First-principles data

| Formula | Space group | Method | Result |
|---|---|---|---|
| Y4Ni3Al | Pmm2 | r²SCAN | unscreened plasma energy of free electrons 2.89 eV; least unscreened plasma energy over polarisations 1.61 eV; lowest plasmon 13.16 eV; plasmonic quality −ε1/ε2 at 633 nm 0.36; sunlight absorbed by an opaque piece 39 %; daylight through a 10 nm film 28 % |
| Rh3In2S2 shandite | - | r²SCAN | unscreened plasma energy of free electrons 3.05 eV; lowest plasmon 14.35 eV; plasmonic quality −ε1/ε2 at 633 nm 0.05; sunlight absorbed by an opaque piece 52 %; daylight through a 10 nm film 33 %; width of hyperbolic range 0.00 eV |
| SrPdZn | P63/mmc | r²SCAN | unscreened plasma energy of free electrons 5.30 eV; least unscreened plasma energy over polarisations 4.21 eV; lowest plasmon 6.63 eV; plasmonic quality −ε1/ε2 at 633 nm 0.58; sunlight absorbed by an opaque piece 39 % |
| PtAuSn4 | P4/mmm, no. 123 | r²SCAN | unscreened plasma energy of free electrons 6.01 eV; least unscreened plasma energy over polarisations 5.69 eV; lowest plasmon 13.36 eV; plasmonic quality −ε1/ε2 at 633 nm 0.71; sunlight absorbed by an opaque piece 31 %; daylight through a 10 nm film 23 % |
| Y4CPS2 | P2/m, no. 10 | r²SCAN | unscreened plasma energy of free electrons 3.91 eV; least unscreened plasma energy over polarisations 3.70 eV; lowest plasmon 1.29 eV; width of clear window above plasmon 0.33 eV; sunlight absorbed by an opaque piece 64 %; daylight through a 10 nm film 54 % |
| Pr12Re5C15 | P-62m, no. 189 | r²SCAN | unscreened plasma energy of free electrons 1.17 eV; least unscreened plasma energy over polarisations 0.90 eV; lowest plasmon 13.11 eV; sunlight absorbed by an opaque piece 57 %; daylight through a 10 nm film 31 %; width of hyperbolic range 0.00 eV |
| Y2Pt8Sb | Amm2, no. 38 | r²SCAN | unscreened plasma energy of free electrons 3.10 eV; least unscreened plasma energy over polarisations 2.43 eV; lowest plasmon 11.82 eV; plasmonic quality −ε1/ε2 at 633 nm 0.24; sunlight absorbed by an opaque piece 38 %; daylight through a 10 nm film 23 % |
| La2AlGe3 | Pmm2, no. 25 | r²SCAN | unscreened plasma energy of free electrons 3.70 eV; least unscreened plasma energy over polarisations 2.92 eV; lowest plasmon 13.90 eV; plasmonic quality −ε1/ε2 at 633 nm 0.57; sunlight absorbed by an opaque piece 39 %; daylight through a 10 nm film 34 % |
| Y6P2TeS3 | C2/m, no. 12 | r²SCAN | unscreened plasma energy of free electrons 3.34 eV; least unscreened plasma energy over polarisations 2.56 eV; lowest plasmon 2.10 eV; width of clear window above plasmon 0.00 eV; plasmonic quality −ε1/ε2 at 633 nm 0.33; sunlight absorbed by an opaque piece 48 % |
| ZrRhAu | I4mm, no. 107 | r²SCAN | unscreened plasma energy of free electrons 3.32 eV; least unscreened plasma energy over polarisations 2.73 eV; lowest plasmon 11.52 eV; sunlight absorbed by an opaque piece 51 %; daylight through a 10 nm film 28 %; width of hyperbolic range 0.00 eV |
| ScHfAl | P63/mmc, no. 194 | r²SCAN | unscreened plasma energy of free electrons 2.57 eV; lowest plasmon 15.04 eV; sunlight absorbed by an opaque piece 47 %; daylight through a 10 nm film 32 %; mean interband ε2 from 800 to 2500 nm 32 |
| Y5Sb4Se | Immm, no. 71 | r²SCAN+rVV10 | unscreened plasma energy of free electrons 3.23 eV; least unscreened plasma energy over polarisations 3.08 eV; lowest plasmon 0.87 eV; width of clear window above plasmon 0.00 eV; sunlight absorbed by an opaque piece 62 %; daylight through a 10 nm film 37 % |
| Sc5Cu2Bi | I4/mcm | r²SCAN | unscreened plasma energy of free electrons 1.92 eV; least unscreened plasma energy over polarisations 1.64 eV; lowest plasmon 13.58 eV; plasmonic quality −ε1/ε2 at 633 nm 0.11; sunlight absorbed by an opaque piece 48 %; daylight through a 10 nm film 42 % |
| Sc8Ru2Sn | Imm2, no. 44 | r²SCAN | unscreened plasma energy of free electrons 1.53 eV; least unscreened plasma energy over polarisations 1.18 eV; lowest plasmon 13.16 eV; sunlight absorbed by an opaque piece 48 %; daylight through a 10 nm film 24 %; width of hyperbolic range 0.00 eV |
| BaPd2Al9 | P6/mmm, no. 191 | r²SCAN | unscreened plasma energy of free electrons 3.95 eV; least unscreened plasma energy over polarisations 3.75 eV; lowest plasmon 13.50 eV; plasmonic quality −ε1/ε2 at 633 nm 0.08; sunlight absorbed by an opaque piece 37 %; daylight through a 10 nm film 12 % |
| SrCa2Ga2Si2 | Immm, no. 71 | r²SCAN | unscreened plasma energy of free electrons 2.69 eV; least unscreened plasma energy over polarisations 1.21 eV; lowest plasmon 0.79 eV; interband onset 0.71 eV; width of clear window above plasmon 0.00 eV; sunlight absorbed by an opaque piece 59 % |
| TaNi2TeSe2 | P21/m | r²SCAN+rVV10 | unscreened plasma energy of free electrons 1.84 eV; least unscreened plasma energy over polarisations 1.03 eV; lowest plasmon 19.17 eV; sunlight absorbed by an opaque piece 61 %; daylight through a 10 nm film 35 %; width of hyperbolic range 0.00 eV |
| YbIn | Pm-3m | r²SCAN | unscreened plasma energy of free electrons 4.67 eV; lowest plasmon 11.44 eV; sunlight absorbed by an opaque piece 37 %; daylight through a 10 nm film 20 %; mean interband ε2 from 800 to 2500 nm 38 |
| BaZn2GaAl | I-4m2, no. 119 | r²SCAN | unscreened plasma energy of free electrons 5.52 eV; least unscreened plasma energy over polarisations 4.35 eV; lowest plasmon 11.21 eV; plasmonic quality −ε1/ε2 at 633 nm 0.29; sunlight absorbed by an opaque piece 38 %; daylight through a 10 nm film 25 % |
| Zr2InC MAX phase | P63/mmc | r²SCAN | unscreened plasma energy of free electrons 3.84 eV; least unscreened plasma energy over polarisations 1.79 eV; lowest plasmon 15.54 eV; sunlight absorbed by an opaque piece 48 %; daylight through a 10 nm film 24 %; width of hyperbolic range 0.00 eV |
| DyNiSn | Pnma, no. 62 | r²SCAN | unscreened plasma energy of free electrons 3.51 eV; least unscreened plasma energy over polarisations 3.11 eV; lowest plasmon 14.67 eV; sunlight absorbed by an opaque piece 50 %; daylight through a 10 nm film 33 %; width of hyperbolic range 0.00 eV |
| Zr5BiAs2 | I4/mcm, no. 140 | r²SCAN | unscreened plasma energy of free electrons 2.12 eV; least unscreened plasma energy over polarisations 1.96 eV; lowest plasmon 17.75 eV; plasmonic quality −ε1/ε2 at 633 nm 0.04; sunlight absorbed by an opaque piece 46 %; daylight through a 10 nm film 31 % |
| La2Cu15Ag2 | R-3m, no. 166 | r²SCAN | unscreened plasma energy of free electrons 3.62 eV; least unscreened plasma energy over polarisations 3.20 eV; lowest plasmon 8.08 eV; plasmonic quality −ε1/ε2 at 633 nm 0.84; sunlight absorbed by an opaque piece 29 %; daylight through a 10 nm film 33 % |
| AuSb2Se | C2/m, no. 12 | r²SCAN | unscreened plasma energy of free electrons 8.41 eV; least unscreened plasma energy over polarisations 8.33 eV; lowest plasmon 16.18 eV; plasmonic quality −ε1/ε2 at 633 nm 2.2; sunlight absorbed by an opaque piece 15 %; daylight through a 10 nm film 21 % |